First-principles data

compound & space group & functional & result \\
\hline
vacancy-ordered double perovskite cesium hexachlorotungstate(IV) & Fm-3m & r2SCAN & volume of the conventional unit cell (Z = 4) 1095 Å³ \\
BrFr2I3InTl & Pm & PBEsol & conventional cell volume 375.3 Å³; number of atoms in the cell 8 \\
N2YZr & R-3m & r2SCAN & cell volume V (hexagonal axes, Z = 3) 157.7 Å³; volume per atom 13.14 Å³ \\
SrIn2SnO6 & R3 & PBEsol & conventional cell volume (hexagonal axes) 406.8 Å³; number of atoms in the cell 30 \\
S2Se3TeZn6 & P3m1 & PET-OMAD-S+D3(BJ) (machine-learned potential) & unit cell volume 257.6 Å³; number of atoms in the cell 12; volume per atom 21.47 Å³ \\
CaFePtSi2 & I-4m2 & PBEsol & unit cell volume (Z = 2) 158.1 Å³; volume per atom 15.81 Å³ \\
LiNa6O16P5 & Cc & r²SCAN+rVV10 & volume of the conventional unit cell (Z = 4) 1488 Å³; volume per atom 13.29 Å³ \\
PbZnTe2 & R-3m & PET-OMAD-S (machine-learned potential) & volume of the unit cell (hexagonal axes, 12 atoms) 330.3 Å³ \\